DFT results

Within r²SCAN, the (20-21) facet of Cr2CN (P63/mmc, #194) is found to have a WF of 4.74 eV.